Simulation summary

With DFT (r2SCAN), we obtain for Mg3Ti2O7 [Cmc21] (remark: signs depend on the cell's orientation) a r33^el of 2.15 pm/V, a r42^el of 0.53 pm/V, a r23^el of 0.52 pm/V, a r13^el of 0.12 pm/V and a r51^el of 0.11 pm/V.
With DFT (r2SCAN), we obtain for Al4Zn9Ba [#140] a per-atom electron population of the occupied Ba(5p) states of 6.0, a Ba 5p-band center vs. E_F (occupied states) of -13.81 eV, a per-atom electron population of the occupied Zn(3d) states of 10, a Zn 3d-band center vs. E_F (occupied states) of -8.12 eV, a per-atom electron population of the occupied Al(3p) states of 3.2 and an Al 3p-band center vs. E_F (occupied states) of -3.93 eV.
Calculations on Ce3La6N10 [#12] with DFT (PBEsol) yield a calculated direct gap E_g^dir of 0.60 eV.
With DFT (r2SCAN), we obtain for Zr7Ge2C6 [P63/mmc] a magnetic moment of 0.00 μB per atom.
Calculations on Sn3Ir4Sr2Ge [#115] with DFT (r2SCAN) yield a per-atom electron population of the occupied Ir(5d) states of 8.3, an Ir 5d-band center vs. E_F (occupied states) of -2.57 eV, a per-atom electron population of the occupied Sn(5s) states of 1.5, a Sn 5s-band center vs. E_F (occupied states) of -8.07 eV, a per-atom electron population of the occupied Sn(5p) states of 2.8 and a Sn 5p-band center vs. E_F (occupied states) of -3.52 eV.
With DFT (r2SCAN), we obtain for IrFe5Si2 [#115] a N(E_F) including spin-orbit coupling of 0.60 per eV per atom and an atomisation energy per atom including spin-orbit effects of 5.13 eV/atom.
With r2SCAN+rVV10 shifted to the HSE06 gap, we obtain for NpCe2Cs2S6 [#12] a calculated E_onset − E_g of 0.03 eV, a direct absorption onset at α = 10 μm⁻¹ of 2.40 eV, a direct optical absorption coefficient α at λ = 589 nm of 0.00 per μm and an ideal solar cell efficiency η (thickness L = 0.5 μm, direct absorption) of 9.8 %.
With DFT (r2SCAN), we obtain for Sn3V2Ti3 [#193] a calculated density of 6.85 g/cm^3, a ΔE vs. competing phases of 50 meV per atom, a crystal binding energy relative to isolated atoms of 4.44 eV/atom and a total density of states (TDOS) at E_F of 0.49 per eV per atom.
With r2SCAN+U, we obtain for TiGdO3 [#62] an average linear thermal expansion coefficient at 300 K of 8.8 ppm/K, an average linear CTE (300–1000 K) of 10.1 ppm/K, a direction-averaged linear thermal expansivity at 300 K from a full quasi-harmonic calculation of 9.2 ppm/K, a Gruneisen constant at 300 K of 1.72, a thermal pressure slope α_V·K_T at 300 K of 4.8 MPa/K and a zero-point lattice expansion ΔV/V of 0.71 % of volume.
With r2SCAN+U, we obtain for CaCr2HfO6 [R3] an abs(m_spin) on Cr (SOC) of 2.41 Bohr magnetons.
With r2SCAN with spin–orbit coupling, we obtain for n-type conduction in PtLi8O6 [#148] a Seebeck coefficient at 600 K and a carrier concentration of 1e+18 cm⁻³ of -804 μV K⁻¹, a Seebeck coefficient at 600 K and a carrier concentration of 1e+19 cm⁻³ of -606 μV K⁻¹, a Seebeck coefficient at 600 K and a carrier concentration of 1e+20 cm⁻³ of -408 μV K⁻¹ and a Seebeck coefficient at 600 K and a carrier concentration of 1e+21 cm⁻³ of -210 μV K⁻¹.
With DFT (r2SCAN), we obtain for V2CaO6 [#12] a high-frequency dielectric constant of 3.74, an ε_ion of 7.52, a refractive index (RI) of 1.94, a birefringence δ of 0.249, a sub-bandgap reflectance of 0.102 and an optical polarizability of 14.5 Å³ per formula unit.
Calculations on CrBa2F6 [#64] with r2SCAN+U yield a main component V_zz of the EFG tensor at Ba of 4.79 ×10²¹ V/m², an EFG asymmetry parameter η at the Ba site of 0.61, a Ba quadrupolar coupling magnitude of 27.3 MHz, a position of the highest-frequency peak in the barium NQR spectrum of 14.5 MHz, a main component V_zz of the EFG tensor at Cr of -2.35 ×10²¹ V/m² and an EFG asymmetry parameter η at the Cr site of 0.38.
With DFT (r2SCAN), we obtain for Sc2AlSi2 [P4/mbm] a shear modulus μ of 80.4 GPa and a Young's modulus of elasticity of 193 GPa.
With DFT (PBEsol), we obtain for B3AlN3Sb [#6] a formation enthalpy of -0.35 eV/atom.
Calculations on hole transport in In2Ag2SiS6 [#9] with HSE06 with spin–orbit coupling yield a Seebeck coefficient at 900 K and a carrier concentration of 1e+18 cm⁻³ of 743 μV K⁻¹, a Seebeck coefficient at 900 K and a carrier concentration of 1e+19 cm⁻³ of 545 μV K⁻¹, a Seebeck coefficient at 900 K and a carrier concentration of 1e+20 cm⁻³ of 350 μV K⁻¹ and a Seebeck coefficient at 900 K and a carrier concentration of 1e+21 cm⁻³ of 172 μV K⁻¹.
Calculations on the (112) surface of Zr5O2 [C2/c] with DFT (r2SCAN) yield a surface energy per unit area of 1.75 J/m^2.
With DFT (r2SCAN), we obtain for Rh6WZr [#123] a per-atom electron population of the occupied Zr(4d) states of 2.9, a Zr 4d-band center vs. E_F (occupied states) of -3.09 eV, a per-atom electron population of the occupied W(5d) states of 4.7, a W 5d-band center vs. E_F (occupied states) of -3.53 eV, a per-atom electron population of the occupied Rh(4d) states of 8.2 and a Rh 4d-band center vs. E_F (occupied states) of -3.02 eV.
With hybrid DFT (HSE06), we obtain for AgYSrCl6 [#163] a calculated direct gap E_g^dir of 5.37 eV and a calculated energy gap including spin-orbit interaction of 5.29 eV.
Calculations on a Sb(Nb) center in niobium-oxygen glass (28.6 at.% Nb and 71.4 at.% O) (mean value for the sites sampled) with hybrid DFT (HSE06) (remark: this method failed its lab check; a learned potential made the glass) yield an effective correlation energy U_eff at q = -1 of -1.57 eV.
Calculations on Rh3Ga2Al [P4/mmm] (on the lattice of Co3Ga2Al) with DFT (r2SCAN) yield a lowest Γ-point phonon frequency excluding acoustic modes (imaginary reported as negative) of 139.1 cm^-1.
With DFT (r2SCAN), we obtain for Ni4MnLa [#187] a shear modulus μ of 56 GPa and a Young's modulus of elasticity of 148 GPa.
With DFT (r2SCAN), we obtain for the (100) facet of Co3Ge4 [#12] (outermost layer Ge, subsurface Co) a workfunction of 4.49 eV.
With r2SCAN+rVV10, we obtain for Se0.48As0.24Ga0.14Sb0.14 glass (remark: a learned potential made the glass; its conductivities tend to be high) a Cahill–Pohl κ_min at 300 K of 0.31 W/(m K), a Cahill-Pohl minimum thermal conductivity at high temperature of 0.32 W/(m K), a longitudinal acoustic velocity of 2.55 km/s and a transverse speed of sound of 1.39 km/s.
With DFT (r2SCAN), we obtain for VTa14 [#136] a D(E_F) of 0.74 per eV per atom.
With r2SCAN+rVV10, we obtain for K3OCl [#62] a V/N of 26.1 Å3/atom.
Calculations on VGe2 [#139] (under +5.4% shear between [001] and [110]) with AM05 yield a lowest Γ-point phonon frequency excluding acoustic modes (imaginary reported as negative) of 175.7 cm^-1.
Calculations on PuCoNiO6 [#163] with r2SCAN+U yield a m_e* (DOS) of 6.4 m₀, a CB effective density of states at 300 K of 4.1e+20 cm⁻³, a splitting between the lowest CB and the next like-spin CB of 0.00 eV, a ΔE from CBM to opposite-spin CBM of 0.28 eV, a hole effective mass m_h* of 3.3 m₀ and a m_dh* of 4.6 m₀.
Calculations on the (110) surface of BaSn2P2 [P42mc] with DFT (r2SCAN) (remark: may be polar) yield a surface energy per unit area of 0.54 J/m^2.
With DFT (r2SCAN), we obtain for GaZnEr [#186] an interband imaginary permittivity ε″ at 3 eV of 12 and an interband imaginary permittivity ε″ at 5 eV of 9.7.
With DFT (r2SCAN), we obtain for the (0001) facet of Ga3Cu3Pd [#176] (thickness t = 6.3 Å) a near-Fermi-level density of states (DOS, window half-width ≈ 0.2 eV) of 0.448 states/eV per atom.
Calculations on TaW4 [I4/m] with DFT (r2SCAN) yield a N(E_F) including spin-orbit coupling of 0.34 per eV per atom and an atomisation energy per atom including spin-orbit effects of 7.66 eV/atom.